Calculated properties

* hexagonal YZrFe<sub>8</sub>B<sub>2</sub> (space group P6/mmm): r2SCAN ρλ figure of merit along the worst transport axis 16.8 ×10⁻¹⁶ Ω m², spin polarization of the current 37 %
* tetragonal DyCoIn<sub>5</sub> (space group P4/mmm): r2SCAN ρλ figure of merit along the worst transport axis 29.4 ×10⁻¹⁶ Ω m²